Computed values

Task: estimate the r2SCAN meta-GGA result for VNi$_4$Rh$_2$ (P1).
Answer: ΔE$_f$ -0.1 eV atom⁻¹

Q: What does r2SCAN meta-GGA give for PdZr$_2$S$_4$ (Cm)?
A: The distance to the convex hull is 15 meV atom⁻¹, the cohesive energy E$_c$ is 5.43 eV atom⁻¹ and the density is 4.66 g cm⁻³.

Task: estimate the r2SCAN+rVV10 result for Ba3IrZn (P21/m).
Answer: mean Ba Bader volume 38.0 Å^3, mean Ir Bader volume 38.3 Å^3 and mean Zn Bader volume 37.8 Å^3

Task: estimate the r2SCAN meta-GGA result for Lu2WO6 (P2/c).
Answer: single-axis rms displacement u$_{rms}$ (Lu, 0 K) 0.029 angstrom, single-axis rms displacement u$_{rms}$ (W, 0 K) 0.025 angstrom and single-axis rms displacement u$_{rms}$ (O, 0 K) 0.053 angstrom

Task: estimate the r2SCAN with HSE06 band edges result for N on O's site in CaZn(CO3)2 (R-3) (remark: further charges may be stable).
Answer: zero-phonon line (ZPL) for electron capture at q = 0 3.30 eV, lattice relaxation energy for electron capture by the 0 charge state 1.41 eV, average phonon energy ⟨ħω⟩ for electron trapping at a defect of charge 0 94 meV, lower-bound estimate of the Huang–Rhys parameter S for electron trapping in charge state 0 14.9, classical CC-diagram barrier to nonradiative electron trapping by a defect of charge 0 0.64 eV and E$_{em}$ (radiative e⁻ capture, initial charge 0) 1.89 eV

Q: What does r2SCAN+rVV10 give for RbBaPSe4 (P21/m)?
A: The effective hole mass parallel to b is 0.34 m_e, the hole eff. mass (2° from a) is 2.8 m_e and the valence-band hole effective mass at an angle of 2° to the reciprocal axis c* is 16 m_e.

Task: estimate the r2SCAN+rVV10 result for Cd2SeS (I-42d).
Answer: distance to the convex hull 4 meV atom⁻¹, cohesive energy E$_c$ 2.86 eV atom⁻¹ and density 5.23 g cm⁻³

Q: What does r2SCAN meta-GGA give for Ca$_2$Ir$_2$ZnGe$_3$ (Cm)?
A: The bulk modulus B$_0$ is 69 GPa.